DFT results

Within a thermal average over PBEsol's bands (fitted to HSE06's), O3-NaScO2 is found to have an electrons' conductivity mass on HSE06's bands of 1.105 mₑ.